Calculated properties

r²SCAN run on ScMn2CP [Cmcm] finished: fraction of incident sunlight absorbed by an opaque specimen = 47 %, T_vis of a 10 nm film = 27 %, width of the energy range where the principal components of Re ε differ in sign = 0.00 eV, absorptive part ε2 of the interband dielectric function averaged from 800 to 2500 nm = 38
r²SCAN run on Ca2LaInO [P4/mmm] finished: fraction of incident sunlight absorbed by an opaque specimen = 55 %, T_vis of a 10 nm film = 32 %, width of the energy range where the principal components of Re ε differ in sign = 0.00 eV, absorptive part ε2 of the interband dielectric function averaged from 800 to 2500 nm = 16
r2SCAN+rVV10 run on Yb3SbIBr2 [P4/mmm] finished: fraction of incident sunlight absorbed by an opaque specimen = 79 %, T_vis of a 10 nm film = 67 %, width of the energy range where the principal components of Re ε differ in sign = 0.00 eV, absorptive part ε2 of the interband dielectric function averaged from 800 to 2500 nm = 4.9
r²SCAN run on Y5GaS5 [C2/m] finished: fraction of incident sunlight absorbed by an opaque specimen = 70 %, T_vis of a 10 nm film = 64 %, width of the energy range where the principal components of Re ε differ in sign = 0.00 eV, absorptive part ε2 of the interband dielectric function averaged from 800 to 2500 nm = 11